First-principles data

We ran r²SCAN on a (11-1)-oriented surface of Hg4SiS6 (Cc, monoclinic) and found that its surface energy per unit area is 0.26 J m-2.